Simulation summary

| Formula | Space group | Method | Wavenumber of the highest-lying longitudinal polar phonon [cm^-1] |
|---|---|---|---|
| CaGa₂S₄ (calcium thiogallate) | Fddd | r2SCAN meta-GGA | 408 |